r2SCAN meta-GGA predicts that Cs2CO3 [P63/mmc] has a number of electrons in occupied 5p states per Cs atom of 5.9, a normalized first moment of the occupied Cs 5p projected density of states about the VBM of -7.56 eV, a number of electrons in occupied 2p states per C atom of 1.4, a normalized first moment of the occupied C 2p projected density of states about the VBM of -5.49 eV, a number of electrons in occupied 2p states per O atom of 4.9 and a normalized first moment of the occupied O 2p projected density of states about the VBM of -2.75 eV.
r2SCAN meta-GGA gives GaZn₂Mg₆ [Immm] a bulk modulus B_0 of 49 GPa.
r2SCAN meta-GGA predicts that thortveitite-type copper pyroarsenate has a net spin moment of 0.0 μB per atom.
r2SCAN with HSE06 band edges predicts that an aluminum-on-silicon substitution in β-silicon nitride has a no. of unpaired electrons for defect charge 0 of 1 and a no. of unpaired electrons for defect charge -1 of 0.00.